Crystal & Symmetry & Functional & Result \\
\hline
Cs2Sr2(CO3)3 & I213 & r²SCAN & modulus of rigidity (G) 17.2 GPa; Young's modulus (Y) 45.5 GPa; Poisson's ratio 0.32; crystal density 4.05 g cm⁻³; bulk modulus of elasticity 43.3 GPa; universal elastic anisotropy (AU) 1.2 \\
BaSrTiS4 & P21/m & r²SCAN+rVV10 & modulus of rigidity (G) 13.2 GPa; Young's modulus (Y) 35.4 GPa; Poisson's ratio 0.34; crystal density 3.56 g cm⁻³; bulk modulus of elasticity 35.4 GPa; universal elastic anisotropy (AU) 7.5 \\
Y2Ir3Al & R-3m & r²SCAN & modulus of rigidity (G) 69.1 GPa; Young's modulus (Y) 183 GPa; Poisson's ratio 0.32; crystal density 12.1 g cm⁻³; bulk modulus of elasticity 172 GPa; universal elastic anisotropy (AU) 0.86 \\
AgCrTe4 & P2/m & r²SCAN+rVV10 & modulus of rigidity (G) 21.7 GPa; Young's modulus (Y) 54.1 GPa; Poisson's ratio 0.25; crystal density 6.72 g cm⁻³; bulk modulus of elasticity 34.6 GPa; universal elastic anisotropy (AU) 0.82 \\
ZnBeSe2 & P-4m2 & r²SCAN & modulus of rigidity (G) 40.3 GPa; Young's modulus (Y) 102 GPa; Poisson's ratio 0.26; crystal density 4.85 g cm⁻³; bulk modulus of elasticity 71.9 GPa; universal elastic anisotropy (AU) 0.50 \\
Hf3Pt12In & P4/mmm & r²SCAN & modulus of rigidity (G) 98.4 GPa; Young's modulus (Y) 260 GPa; Poisson's ratio 0.32; crystal density 19.3 g cm⁻³; bulk modulus of elasticity 239 GPa; universal elastic anisotropy (AU) 0.38 \\
GdCdSn & P63/mmc & r²SCAN & modulus of rigidity (G) 36 GPa; Young's modulus (Y) 91 GPa \\
HfMo2B2 & P4/mbm & r²SCAN & modulus of rigidity (G) 174 GPa; Young's modulus (Y) 425 GPa \\
La2Pd3Al2 & Cmcm & r²SCAN & modulus of rigidity (G) 18.9 GPa; Young's modulus (Y) 52.9 GPa; Poisson's ratio 0.40; crystal density 7.22 g cm⁻³; bulk modulus of elasticity 87.8 GPa; universal elastic anisotropy (AU) 6.8 \\
NaFe3O5 & Pnnm & r²SCAN+U & modulus of rigidity (G) 64 GPa; Young's modulus (Y) 164 GPa \\
ZnRh2Te4 & Fd-3m & r²SCAN+rVV10 & modulus of rigidity (G) 33.9 GPa; Young's modulus (Y) 89.0 GPa; Poisson's ratio 0.31; crystal density 7.46 g cm⁻³; bulk modulus of elasticity 79.2 GPa; universal elastic anisotropy (AU) 0.10 \\
Ti2Mn2H & P4/mmm & r²SCAN & modulus of rigidity (G) 71 GPa; Young's modulus (Y) 172 GPa \\
Mn3PdS6 & R-3 & r²SCAN & modulus of rigidity (G) 26.0 GPa; Young's modulus (Y) 67.9 GPa; Poisson's ratio 0.30; crystal density 4.28 g cm⁻³; bulk modulus of elasticity 57.6 GPa; universal elastic anisotropy (AU) 0.97 \\
Sc4GaSe2S & P2/m & r²SCAN & modulus of rigidity (G) 51.1 GPa; Young's modulus (Y) 127 GPa; Poisson's ratio 0.25; crystal density 4.57 g cm⁻³; bulk modulus of elasticity 83.2 GPa; universal elastic anisotropy (AU) 0.77 \\
Sc5GeTe5 & C2/m & r²SCAN+rVV10 & modulus of rigidity (G) 40 GPa; Young's modulus (Y) 99 GPa \\
K2CuAs & Cmcm & r²SCAN+rVV10 & modulus of rigidity (G) 12.0 GPa; Young's modulus (Y) 31.1 GPa; Poisson's ratio 0.30; crystal density 3.32 g cm⁻³; bulk modulus of elasticity 25.1 GPa; universal elastic anisotropy (AU) 2.5 \\
CaMnTi(PO4)3 & Cc & r²SCAN+U & modulus of rigidity (G) 42.2 GPa; Young's modulus (Y) 114 GPa; Poisson's ratio 0.35; crystal density 3.09 g cm⁻³; bulk modulus of elasticity 125 GPa; universal elastic anisotropy (AU) 0.96 \\
MgHfCu2 & P4/mmm & r²SCAN & modulus of rigidity (G) 44.2 GPa; Young's modulus (Y) 114 GPa; Poisson's ratio 0.29; crystal density 8.44 g cm⁻³; bulk modulus of elasticity 90.2 GPa; universal elastic anisotropy (AU) 1.0 \\
NiAs-type titanium monoantimonide & - & r²SCAN+rVV10 & modulus of rigidity (G) 48 GPa; Young's modulus (Y) 123 GPa \\
Rb2LiLuBr6 & Fm-3m & r²SCAN+rVV10 & modulus of rigidity (G) 13.0 GPa; Young's modulus (Y) 32.9 GPa; Poisson's ratio 0.26; crystal density 4.43 g cm⁻³; bulk modulus of elasticity 23.2 GPa; universal elastic anisotropy (AU) 0.00 \\
BaY2Sn2Se & Pmmn & r²SCAN+rVV10 & modulus of rigidity (G) 32 GPa; Young's modulus (Y) 81 GPa \\
La3MgNi2 & P4/mmm & r²SCAN & modulus of rigidity (G) 13.7 GPa; Young's modulus (Y) 37.5 GPa; Poisson's ratio 0.37; crystal density 6.11 g cm⁻³; bulk modulus of elasticity 47.9 GPa; universal elastic anisotropy (AU) 0.49 \\
TmCuW2O8 & P2/c & r²SCAN & modulus of rigidity (G) 42.3 GPa; Young's modulus (Y) 113 GPa; Poisson's ratio 0.34; crystal density 8.45 g cm⁻³; bulk modulus of elasticity 105 GPa; universal elastic anisotropy (AU) 1.6 \\
Sr3Au4Si2 & C2/m & r²SCAN & modulus of rigidity (G) 28.3 GPa; Young's modulus (Y) 73.8 GPa; Poisson's ratio 0.31; crystal density 8.17 g cm⁻³; bulk modulus of elasticity 58.9 GPa; universal elastic anisotropy (AU) 0.46 \\